compound & space group & case & method & remark & γ_surf [J/m2] \\
\hline
orthorhombic MgZnZrO4(1 0 1) surface & Imma, orthorhombic & half a plane of Mg termination above Zn & r2SCAN & - & 1.13 \\
monoclinic NbBr4(2 0 -1) surface & C2/m, monoclinic & 3 Br termination above Br & r2SCAN+rVV10 & - & 0.13 \\
orthorhombic Cu2HgSiTe2Se2(1 1 1) surface & Fmm2, orthorhombic & - & r2SCAN & - & 0.33 \\
monoclinic Cu2HgGeSeS3(0 0 1) surface & Cm, monoclinic & - & r2SCAN & may be polar & 0.79 \\
UPb & I41/amd & (112) surface, ending in UPb over UPb & r2SCAN & - & 0.83 \\
tetragonal HfGa2Al(2 1 2) surface & P4/mmm, tetragonal & - & r2SCAN & - & 1.04 \\
Y5TaWO12 & P-1 & (001) surface & r2SCAN & may be polar & 1.42 \\
orthorhombic CsPbBr3(1 0 1) surface & Pnma, orthorhombic & - & r2SCAN+rVV10 & - & 0.24 \\
orthorhombic Be2PoTe(1 2 0) surface & Pna21, orthorhombic & - & r2SCAN+rVV10 & - & 0.48 \\
monoclinic Y4CoAg(1 0 0) surface & C2/c, monoclinic & 8.1 Å thick & r2SCAN & doubtful: it includes the strain energy of another functional's geometry & 1.09 \\
Ba2AuP & R3m & (11-20) surface, 11.4 Å film & LDA & doubtful: it includes the strain energy of another functional's geometry & 0.44 \\
Hf2Ni3Ga5 & Cmc21 & (010) surface, no spin & r2SCAN & - & 1.47 \\
triclinic Fe7Al(PO4)8(1 0 0) surface & P1, triclinic & - & r2SCAN+U & - & 0.67 \\
IrSb & P63/mmc & (10-11) surface, ending in half a plane of Ir over Sb & r2SCAN & - & 1.06 \\
Mn2GeO4 & Pbam & (021) surface & r2SCAN+U & - & 1.13 \\
Tb3Au3GeSb3 & R3c & (13-41) surface & r2SCAN & - & 0.89 \\
cubic Ti4Os2O(3 3 1) surface & Fd-3m, cubic & - & r2SCAN & - & 2.43 \\
monoclinic Nb2PdS6(4 0 -1) surface & C2/m, monoclinic & S termination above S, Nb, S and Pd & r2SCAN+rVV10 & - & 0.34 \\
tetragonal Ir2Rh(0 0 1) surface & I41/amd, tetragonal & 22.9 Å thick & LDA & doubtful: it includes the strain energy of another functional's geometry & 3.27 \\
monoclinic CaLaCrMoO6(0 1 0) surface & Pc, monoclinic & - & r2SCAN & - & 1.38 \\
orthorhombic LaTiN2(0 0 1) surface & Pmmn, orthorhombic & - & r2SCAN & - & 1.20 \\
HfZrO4 & I41/amd & (110) surface, 7.1 Å film & HSE06 & - & 1.32 \\
tetragonal PbTe3(0 0 1) surface & P4/mmm, tetragonal & half a plane of PbTe termination above 2 Te & r2SCAN+rVV10 & - & 0.40 \\
hexagonal Hf5Al3C(11-20) surface & P63/mcm, hexagonal & - & r2SCAN & - & 2.03 \\
trigonal YInSn(11-20) surface & P3m1, trigonal & 11.4 Å thick & PBEsol & - & 0.56 \\
Ti5WCo4 & P4/mmm & (110) surface, 8.5 Å film & PET-OMat-S (machine-learned potential) & - & 1.90 \\
orthorhombic Ho3GaS6(0 2 1) surface & Cmc21, orthorhombic & - & r2SCAN & - & 0.63 \\
monoclinic In31MoTe16S32(1 1 0) surface & Cm, monoclinic & - & r2SCAN+rVV10 & may be polar & 0.51 \\
cubic Cs2AlRe(CN)6(2 1 0) surface & Fm-3m, cubic & - & r2SCAN+rVV10 & - & 0.87 \\
Ti2V2C3 & Cmmm & (201) surface & r2SCAN & - & 2.01 \\
Gd2BiO2 & I4/mmm & (001) surface, ending in half a plane of Bi over Gd & r2SCAN & - & 1.03 \\
rhombohedral NbCr3C3(01-18) surface & R3m, rhombohedral & - & r2SCAN & - & 1.83 \\